Ag5Au in P-62m, #189 was studied in r2SCAN, where its heat of formation equals 0.0 eV atom⁻¹.